DFT results

Task: estimate the r2SCAN+rVV10 result for N<sub>2</sub>O<sub>3</sub> [P2<sub>1</sub>2<sub>1</sub>2<sub>1</sub>, orthorhombic].
Answer: electron density of states mass 10 m_e, effective density of conduction states at 300 K 8.5e+20 per cm³, distance to the next conduction band 0.00 eV, hole mass 5.6 m_e, hole density of states mass 9.1 m_e and effective density of valence states at 300 K 6.9e+20 per cm³

Task: estimate the r2SCAN+rVV10 result for C14H21NO2S [P1].
Answer: electron density of states mass 4.7 m_e, effective density of conduction states at 300 K 2.6e+20 per cm³, distance to the next conduction band 0.05 eV, hole mass 23 m_e, hole density of states mass 13 m_e and effective density of valence states at 300 K 1.1e+21 per cm³